Computed values

| formula | space group | system | theory | remark | result |
|---|---|---|---|---|---|
| Sc$_{4}$C$_{3}$ | I$\bar{4}$3d, #220 | n-type conduction | HSE06 with spin–orbit coupling | - | 600 K Seebeck coefficient when doped to 1e+18 carriers per cubic centimeter -619 μV/K; 600 K Seebeck coefficient when doped to 1e+19 carriers per cubic centimeter -423 μV/K; 600 K Seebeck coefficient when doped to 1e+20 carriers per cubic centimeter -239 μV/K; 600 K Seebeck coefficient when doped to 1e+21 carriers per cubic centimeter -123 μV/K |
| tellurium disulfide (TeS$_{2}$) | Pbcn, #60 | - | r2SCAN+rVV10 | - | effective mass of electrons along the crystallographic c axis 0.31 m_0; m$_{e}$* along b 0.40 m_0; electron effective mass along a 0.59 m_0 |
| nevskite (bismuth monoselenide) | P$\bar{3}$m1, #164 | - | r2SCAN+rVV10 | - | average linear thermal expansion coefficient at 100 K 13.7 ppm/°C; average linear thermal expansion coefficient at 200 K 15.0 ppm/°C; average linear thermal expansion coefficient at 300 K 15.3 ppm/°C; average linear thermal expansion coefficient at 400 K 15.4 ppm/°C; average linear thermal expansion coefficient at 500 K 15.4 ppm/°C; average linear thermal expansion coefficient at 700 K 15.5 ppm/°C |
| Ba$_{2}$Mn$_{2}$Sb$_{2}$O | P6$_{3}$/mmc, #194 | - | r2SCAN+rVV10 | - | ab-plane effective electron mass 0.39 m_0; effective mass of electrons along the crystallographic c axis 1.1 m_0 |
| RbCaSb | P4/nmm, #129 | - | r2SCAN and r2SCAN+rVV10 | - | ε(0) 10.1 |
| TlC$_{3}$H$_{2}$Se | P$\bar{1}$, #2 | - | r2SCAN with spin–orbit coupling | - | S$_{undoped}$(900 K) with DOS scattering -442 μV/K |
| Nb$_{6}$PtGe | Pm$\bar{3}$, #200 | - | r2SCAN | - | imaginary part of the dielectric constant due to interband transitions at 0.5 eV 113; imaginary part of the dielectric constant due to interband transitions at 0.75 eV 52; imaginary part of the dielectric constant due to interband transitions at 1 eV 56; imaginary part of the dielectric constant due to interband transitions at 1.25 eV 62; imaginary part of the dielectric constant due to interband transitions at 1.5 eV 48; imaginary part of the dielectric constant due to interband transitions at 2 eV 36 |
| CuAg8In2 | C2/m | - | r2SCAN | - | resistivity–mean free path product along the worst axis 12.2 ×10⁻¹⁶ Ω m² |
| La4GaSi3 | Pmm2 | - | r2SCAN | - | La-5d N(E$_{F}$) per eV per La atom 0.66; La-4f N(E$_{F}$) per eV per La atom 0.069; Ga-4s N(E$_{F}$) per eV per Ga atom 0.015; Ga-4p N(E$_{F}$) per eV per Ga atom 0.26; Si-3p N(E$_{F}$) per eV per Si atom 0.16 |
| CaNi3(P2O7)2 | P21/c | - | r2SCAN+U and HSE06 | - | ν of the strongest IR band 999 cm⁻¹; intensity of the strongest IR band 1950 km/mol; sum of infrared (IR) band intensities 14800 km/mol; maximum polar-mode LO frequency ω$_{LO}$ 1240 cm⁻¹ |
| yttrium fluoroselenide (YSeF) | Pnma, #62 | - | SG4 | - | average electronic part of the relative permittivity 5.277; long-wavelength refractive index n$_{∞}$ averaged over polarisation directions 2.297 |
| Ti$_{2}$W$_{2}$Co$_{2}$CuPt | Fmmm, #69 | - | r2SCAN | - | average bond length from Cu to its 12 closest atoms 2.685 Å |
| crystalline Hf$_{3}$Ti deposited on amorphous HfO$_{2}$, with 7 O/nm² at the interface | - | - | r2SCAN with HSE06 band edges | a learned potential made the glass; doubtful | Schottky barrier to the valence band 4.344 eV |
| La2Ru2Zn3 | C2/m | - | r2SCAN | - | mean atoms-in-molecules (AIM) charge on La 1.28 e; mean atoms-in-molecules (AIM) charge on Ru -1.00 e; mean atoms-in-molecules (AIM) charge on Zn -0.19 e |
| K$_{4}$PaPu$_{3}$O$_{12}$ | I4/mmm, #139 | - | r2SCAN | - | CBM effective mass 3.10 m_0 |
| Pd$_{4}$Cu$_{2}$S | P4/mmm, #123 | - | r2SCAN | - | theoretical density 9.69 g/cc; ΔE vs. competing phases 84 meV per atom; E$_{coh}$ 4.01 eV per atom; N(E$_{F}$) 0.48 per eV per atom |
| RuRhAl2 | P4/mmm | - | r2SCAN | - | mean atoms-in-molecules (AIM) charge on Ru -2.25 e; mean atoms-in-molecules (AIM) charge on Rh -1.92 e; mean atoms-in-molecules (AIM) charge on Al 2.08 e |
| Rb$_{2}$KCo$_{2}$F$_{7}$ | Imm2, #44 | - | r2SCAN+U | - | electron density-of-states effective mass 47 m_0; N$_{c}$ at 300 K 8.1e+21 per cm³; ΔE to next CB (same spin) 0.00 eV; effective mass of holes 27 m_0; effective hole mass for density of states calculations 22 m_0; N$_{V}$ (300 K) 2.5e+21 per cm³ |
| MnPd$_{7}$P$_{2}$ | I4/mmm, #139 | - | r2SCAN | - | V$_{zz}$ at the Mn nucleus -0.09 ×10²¹ V/m²; asymmetry parameter of the electric field gradient at Mn 0.00; Mn quadrupolar coupling magnitude 0.734 MHz; highest NQR transition frequency for Mn 0.220 MHz; V$_{zz}$ at the P nucleus 0.08 ×10²¹ V/m²; asymmetry parameter of the electric field gradient at P 0.00 |
| Be$_{2}$SnGeAs$_{4}$ | I$\bar{4}$, #82 | Mg on the Ge site (MgGe) | r2SCAN, against HSE06's band edges | - | E$_{A}$ − E$_{V}$ 0.07 eV; depth of the defect's deepest level from the nearer band edge 0.28 eV |
| PbZn(SO$_{4}$)$_{2}$ | R$\bar{3}$, #148 | - | r2SCAN | - | hole effective mass in the ab plane 4.3 m_0; hole eff. mass (c direction) 14 m_0 |
| Zr$_{3}$PdAl$_{3}$Si$_{2}$ | P$\bar{6}$2m, #189 | - | r2SCAN | - | magnetic polarization J 0.038 T; spin polarisation at the Fermi level -11 % |
| Sr$_{2}$Ag(BO$_{3}$)$_{2}$ | C2/m, #12 | - | r2SCAN | - | V$_{zz}$ at the B nucleus 2.68 ×10²¹ V/m²; asymmetry parameter of the electric field gradient at B 0.31; B quadrupolar coupling magnitude 2.63 MHz; highest NQR transition frequency for B 1.33 MHz |
| Tl2TiBr6 | C2/m | on the lattice of Tl2ZrBr6 | M05-2X | - | theoretical VBM–CBM gap 5.38 eV |
| LaAg$_{3}$Se$_{3}$ | R$\bar{3}$, #148 | n-type conduction | r2SCAN with spin–orbit coupling | - | 900 K Seebeck coefficient when doped to 1e+18 carriers per cubic centimeter -444 μV/K; 900 K Seebeck coefficient when doped to 1e+19 carriers per cubic centimeter -252 μV/K; 900 K Seebeck coefficient when doped to 1e+20 carriers per cubic centimeter -98 μV/K |
| BeAg2SiS4 | C2 | C2 order | PET-OMAD-S (machine-learned potential) | - | G$_{VRH}$ 15.44 GPa; E$_{Hill}$ 42.82 GPa; ω$_{max}$(Γ) of the simulation cell 665.1 cm⁻¹; configurational energy (I$\bar{4}$ ordering taken as zero) 96.79 meV per atom; Hill-averaged Poisson ratio 0.386; longitudinal wave speed c$_{L}$ in a polycrystal 4.446 km s⁻¹ |
| Rh$_{3}$Ir | Pm$\bar{3}$m, #221 | uniaxially strained by +3% along [001] | r2SCAN | - | mean density of states in a window of roughly ±0.2 eV centred on E$_{F}$ 1.259 states/eV per atom; average v$_{F}$ 5.133 10⁵ m/s; energy relative to the unstrained structure 13.68 meV per atom; uniaxial stress (tension positive) 10.54 GPa |
| NbNi4Pt | F-43m | - | r2SCAN | - | DOS at the Fermi level (SOC included) 0.58 per eV per atom; E$_{coh}$ (SOC) 5.32 eV per atom |
| TiNi$_{2}$ | Fmmm, #69 | - | PET-OMat-S (machine-learned potential) | - | cell volume per atom 12.4 A^3/atom |
| Al$_{6}$AsP$_{2}$Sb$_{3}$ | C2/m, #12 | - | PET-OMAD-S (machine-learned potential) | - | cell volume per atom 19.6 A^3/atom |
| niocalite (Ca$_{7}$NbSi$_{4}$O$_{17}$F) | - | vacancy on the O sublattice (VO), crystallographic site 2a located at 0.64, 0.27, 0.18 | r2SCAN with HSE06 band edges | further charges may be stable | number of singly occupied orbitals in the +2 charge state 0.00; number of singly occupied orbitals in the +1 charge state 1 |
| SrAgHg$_{2}$F$_{8}$ | I$\bar{4}$m2, #119 | - | HSE06 | - | magnitude of the largest Ag magnetic moment within atomic spheres 0.69 Bohr magnetons |